Calculated properties

[r2SCAN] CrSi2-type HfSn2: net moment = 0.00 μB/formula unit
[r2SCAN] hexagonal La4Pt3Te (P63/mmc, hexagonal): magnetic moment = 0.00 μB/formula unit
[MS-B86bl] trigonal Pr2O2S (P-3m1, trigonal) (remark: doubtful: the cell isn't fully relaxed; other calculations of this phase find no net moment): total spin moment per formula unit = 4.0 μB
[rMS-RPBEl] cubic ScMnPd4 (F-43m, cubic) (remark: another spin order may be lower): magnetic moment = 4.87 μB/formula unit